First-principles data

Crystal; Space group; Functional; Range-separation parameter of the model dielectric function [Å⁻¹]
clinopyroxene magnesium metagermanate; -; a fit to the RPA's screening (on r2SCAN's bands); 1.42
cubic Cd₈Te₇Se; #216; a fit to the RPA's screening (on r2SCAN's bands); 1.13